crystal; space group; theory; remark; result
titanium vanadium oxide TiV2O4; Fd-3m, No. 227; DFT (r2SCAN); -; "largest atomic moment 2.01 μB; magnetisation 0.00 T; lead of parallel spins over the best other order -266 meV per magnetic atom"
Ni3AlO6; R3; DFT (r2SCAN); the magnetic order is undecided; "largest atomic moment 1.18 μB; magnetisation 0.39 T; size of the spin polarisation at Fermi level 100 %; lead of parallel spins over the best other order 1 meV per magnetic atom"
magnesium nickel oxide MgNi4O8; R-3m, No. 166; r2SCAN+U; -; "largest atomic moment 1.70 μB; magnetisation 0.00 T; lead of parallel spins over the best other order -5 meV per magnetic atom"
pyrochlore In2Mn2O7; -; r2SCAN+U; -; "largest atomic moment 2.68 μB; magnetisation 0.61 T; lead of parallel spins over the best other order 13 meV per magnetic atom"
silver copper palladium oxide AgCuPdO2; P-1, No. 2; DFT (r2SCAN); -; "largest atomic moment 0.56 μB; magnetisation 0.00 T; size of the spin polarisation at Fermi level 0.00 %; lead of parallel spins over the best other order -29.5 meV per magnetic atom"
zinc ruthenium oxide Zn3RuO5; P63/mmc, No. 194; DFT (r2SCAN); the magnetic order is undecided; "largest atomic moment 1.00 μB; magnetisation 0.20 T; size of the spin polarisation at Fermi level 65 %; lead of parallel spins over the best other order 0.0 meV per magnetic atom"
hafnium manganese germanide HfMnGe; Pnma, No. 62; DFT (r2SCAN); -; "largest atomic moment 3.31 μB; magnetisation 0.00 T; size of the spin polarisation at Fermi level 0.00 %; lead of parallel spins over the best other order -34 meV per magnetic atom"
nickel tungsten oxide Ni2WO5; P-1, No. 2; r2SCAN+U; -; "largest atomic moment 1.71 μB; magnetisation 0.00 T; lead of parallel spins over the best other order -55 meV per magnetic atom"